First-principles data

SrTiSi₃O₉ (P6̄c2) by r2SCAN (remark: signs depend on the cell's orientation) => Pockels coefficient (r22) -1.47 pm/V